Computed values

formula & space group & system & theory & remark & result \\
\hline
beta-Ga2O3 & C2/m & S on O's site next to Si on Ga's site & HSE & S_O–Si_Ga(+7) may not be converged; the host may rearrange around S_O–Si_Ga(+7) & metastable charge-state transition level (7+/6+) referenced to the VBM 0.93 eV; metastable charge-state transition level (7+/6+) under the CBM 3.25 eV \\
Ti$_{5}$MnRu$_{6}$ & Immm & - & r²SCAN & - & ΔE$_{f}$ -0.7 eV atom⁻¹ \\